Simulation summary

According to PBE0, an oxygen divacancy in hafnon (hafnium silicate) has a pair binding energy (> 0 is attractive) for V(O)′′ + V(O)′′ → (V(O)–V(O))′′′′ of -0.13 eV.
According to HSE06, Si-site Ge next to N-site O in beta-silicon nitride [P63/m, #176] (remark: the host may rearrange around O_N(0)) has a pair binding energy (> 0 is attractive) for neutral pair from neutral constituents of 0.93 eV.
At the PBE0 level, O-site N next to the La vacancy in A-type lanthanum oxide (remark: N_O–v_La(+4) may not be converged; N_O(+4) may not be converged; the host may rearrange around v_La(0)) shows a pair binding energy (> 0 is attractive) for N(O)^{••••} + V(La)^{×} → (N(O)–V(La))^{••••} of 5.05 eV.
According to HSE06, Sr on Hf's site next to Zr on Hf's site in HfO2 [Pca21] (remark: the host may rearrange around Sr_Hf–Zr_Hf(+1); the host may rearrange around Sr_Hf(+1)) has a pair binding energy (> 0 is attractive) for Sr(Hf)^{•} + Zr(Hf)^{×} → (Sr(Hf)–Zr(Hf))^{•} of 0.01 eV.
At the HSE06 level, Zn-site Li next to the Ga vacancy in IGZO (InGaZnO4) [P2/m, #10] (an ordered alloy) (remark: Li_Zn–v_Ga(-3) can rearrange into a lower defect; Li_Zn–v_Ga can rearrange into a lower defect; v_Ga(-2) can rearrange into a lower defect; v_Ga can rearrange into a lower defect) shows a pair binding energy (> 0 is attractive) for Li(Zn)′ + V(Ga)′′ → (Li(Zn)–V(Ga))′′′ of -0.34 eV.
At the r2SCAN level, substitutional As next to interstitial F in diamond cubic silicon shows a pair binding energy (> 0 is attractive) for As(Si)^{•} + F(i)^{•} → (As(Si)–F(i))^{••} of -0.31 eV and a pair binding energy (> 0 is attractive) for As(Si)^{•} + F(i)′ → (As(Si)–F(i))^{×} of 0.76 eV.
According to PBE0, Al-site Ca next to the Al vacancy in wurtzite aluminum nitride [P63mc, #186] (remark: the host may rearrange around Ca_Al–v_Al(-1); Ca_Al–v_Al can rearrange into a lower defect; v_Al can rearrange into a lower defect) has a pair binding energy (> 0 is attractive) for Ca(Al)′ + V(Al)^{×} → (Ca(Al)–V(Al))′ of 0.43 eV.
According to r2SCAN, O-site N next to interstitial H in monoclinic zirconia (remark: N_O–H_i(+5) may not be converged) has a pair binding energy (> 0 is attractive) for N(O)^{••••} + H(i)^{•} → (N(O)–H(i))^{•••••} of -0.45 eV.